DFT results

| Formula | Symmetry | System | Functional | Remark | Result |
|---|---|---|---|---|---|
| Sr6CaHf(BO3)6 | R-3 | holes | HSE06 with spin–orbit coupling | The holes are so heavy that they may hop rather than move in bands, which the calculation assumes | Seebeck coefficient at 600 K (doping 1e+18 per cm³) 811 μV/K; Seebeck coefficient at 600 K (doping 1e+19 per cm³) 613 μV/K; Seebeck coefficient at 600 K (doping 1e+20 per cm³) 414 μV/K; Seebeck coefficient at 600 K (doping 1e+21 per cm³) 215 μV/K |
| InZn2MgSr | Imm2, #44 | - | r²SCAN | - | mean Bader basin volume (Sr) 20.5 Å³; mean Bader basin volume (Mg) 8.4 Å³; mean Bader basin volume (Zn) 26.1 Å³; mean Bader basin volume (In) 37.3 Å³ |